formula & symmetry & case & theory & remark & result \\
\hline
InS & P6_3/mmc, No. 194 & hole carriers & HSE06 + SOC & - & Seebeck coefficient at 300 K (doping 1e+18 per cm³) 469 μV/K; Seebeck coefficient at 300 K (doping 1e+19 per cm³) 274 μV/K; Seebeck coefficient at 300 K (doping 1e+20 per cm³) 106 μV/K \\
CsCl-type ZrZn & - & mobile electrons & r²SCAN + SOC & The undoped crystal's own electrons and holes change the coefficient by 10 μV/K or more up to 10²⁰ per cm³ at 300 K, up to 10²¹ at 600 K and up to 10²¹ at 900 K, and the second set's often at heavier doping and lower temperature too. Those values, of which some even have their sign reversed, hang on the overlap, and on giving electrons and holes the same relaxation time. HSE06 gives these bands no gap & Seebeck coefficient at 300 K (doping 1e+18 per cm³) 19 μV/K; Seebeck coefficient at 300 K (doping 1e+19 per cm³) 18 μV/K; Seebeck coefficient at 300 K (doping 1e+20 per cm³) 11 μV/K; Seebeck coefficient at 300 K (doping 1e+21 per cm³) -40 μV/K \\
Nb2Rh2GaSb & I-42d, No. 122 & mobile electrons & r²SCAN + SOC & The undoped crystal's own electrons and holes change the coefficient by 10 μV/K or more up to 10¹⁸ per cm³ at 600 K and up to 10¹⁹ at 900 K, and the second set's often at heavier doping and lower temperature too. Those values hang on the gap, and on giving electrons and holes the same relaxation time. HSE06 gives these bands a gap of 0.91 eV & Seebeck coefficient at 300 K (doping 1e+18 per cm³) -417 μV/K; Seebeck coefficient at 300 K (doping 1e+19 per cm³) -235 μV/K; Seebeck coefficient at 300 K (doping 1e+20 per cm³) -93 μV/K; Seebeck coefficient at 300 K (doping 1e+21 per cm³) -23 μV/K \\
NASICON-type MgTi4(PO4)6 & - & hole carriers & HSE06 + SOC & - & Seebeck coefficient at 300 K (doping 1e+18 per cm³) 617 μV/K; Seebeck coefficient at 300 K (doping 1e+19 per cm³) 419 μV/K; Seebeck coefficient at 300 K (doping 1e+20 per cm³) 225 μV/K; Seebeck coefficient at 300 K (doping 1e+21 per cm³) 48 μV/K \\
Mo2SeS3 & P3m1 & holes & HSE06 + SOC & - & Seebeck coefficient at 300 K (doping 1e+18 per cm³) 461 μV/K; Seebeck coefficient at 300 K (doping 1e+19 per cm³) 266 μV/K; Seebeck coefficient at 300 K (doping 1e+20 per cm³) 98 μV/K; Seebeck coefficient at 300 K (doping 1e+21 per cm³) 33 μV/K \\
Sb4O5Br2 & P2_1/c, No. 14 & hole carriers & HSE06 + SOC & - & Seebeck coefficient at 300 K (doping 1e+18 per cm³) 442 μV/K; Seebeck coefficient at 300 K (doping 1e+19 per cm³) 252 μV/K; Seebeck coefficient at 300 K (doping 1e+20 per cm³) 118 μV/K; Seebeck coefficient at 300 K (doping 1e+21 per cm³) 58 μV/K \\
ZnH2C4O4 & C2/c & holes & HSE06 + SOC & - & Seebeck coefficient at 300 K (doping 1e+18 per cm³) 701 μV/K; Seebeck coefficient at 300 K (doping 1e+19 per cm³) 503 μV/K; Seebeck coefficient at 300 K (doping 1e+20 per cm³) 306 μV/K \\
Ag3SiP7 & P21/m & holes & r²SCAN + SOC & The undoped crystal's own electrons and holes change the coefficient by 10 μV/K or more up to 10¹⁸ per cm³ at 600 K and up to 10¹⁹ at 900 K, and the second set's often at heavier doping and lower temperature too. Those values hang on the gap, and on giving electrons and holes the same relaxation time. r2SCAN usually makes a gap too narrow. HSE06 gives these bands a gap of 0.96 eV & Seebeck coefficient at 300 K (doping 1e+18 per cm³) 506 μV/K; Seebeck coefficient at 300 K (doping 1e+19 per cm³) 310 μV/K; Seebeck coefficient at 300 K (doping 1e+20 per cm³) 132 μV/K; Seebeck coefficient at 300 K (doping 1e+21 per cm³) 43 μV/K \\